rhombohedral InScGe<sub>2</sub>Sb<sub>2</sub>Te<sub>8</sub> (No. 160); LDA; unit-cell volume (hexagonal axes, Z = 3): 1205 Å³